{"compound": "Ag2MgTiSe4", "space_group": "I-4", "method": "r2SCAN+rVV10", "gap slope with pressure [meV/GPa]": 1.0, "calculated gap slope with log volume [eV]": -0.06, "calculated least direct gap slope with log volume [eV]": -0.58, "hydrostatic bulk modulus [GPa]": 54.8}
{"compound": "stannite SnCoCu2S4", "method": "r2SCAN", "gap slope with pressure [meV/GPa]": -0.5, "calculated gap slope with log volume [eV]": 0.04, "log moment slope with log volume": 0.23, "hydrostatic bulk modulus [GPa]": 77.8}
{"compound": "Ba3ZnRu2O9", "space_group": "P63/mmc", "method": "r2SCAN", "gap slope with pressure [meV/GPa]": -6.1, "calculated gap slope with log volume [eV]": 0.74, "calculated least direct gap slope with log volume [eV]": 0.74, "log moment slope with log volume": 0.24, "hydrostatic bulk modulus [GPa]": 121}
{"compound": "TiCsF4", "space_group": "P4/nmm, #129", "method": "r2SCAN+U", "gap slope with pressure [meV/GPa]": -5.2, "calculated gap slope with log volume [eV]": 0.23, "calculated least direct gap slope with log volume [eV]": 0.23, "log moment slope with log volume": 0.06, "hydrostatic bulk modulus [GPa]": 43.5}
{"compound": "GaO", "space_group": "Immm, #71", "method": "r2SCAN", "gap slope with pressure [meV/GPa]": 76.1, "calculated gap slope with log volume [eV]": -8.19, "calculated least direct gap slope with log volume [eV]": -8.56, "hydrostatic bulk modulus [GPa]": 108}
{"compound": "VMg2O3", "space_group": "Immm, #71", "method": "r2SCAN+U", "gap slope with pressure [meV/GPa]": 36.7, "calculated gap slope with log volume [eV]": -6.34, "calculated least direct gap slope with log volume [eV]": -6.50, "log moment slope with log volume": 0.21, "hydrostatic bulk modulus [GPa]": 173}
{"compound": "Li(NH3)I", "space_group": "Cmc21", "method": "r2SCAN+rVV10", "gap slope with pressure [meV/GPa]": 206, "calculated gap slope with log volume [eV]": -2.79, "calculated least direct gap slope with log volume [eV]": -2.79, "hydrostatic bulk modulus [GPa]": 13.6}
{"compound": "C4H3KO4", "space_group": "Pbcm, #57", "method": "r2SCAN+rVV10", "gap slope with pressure [meV/GPa]": -12.8, "calculated gap slope with log volume [eV]": 0.29, "calculated least direct gap slope with log volume [eV]": 0.14, "hydrostatic bulk modulus [GPa]": 22.8}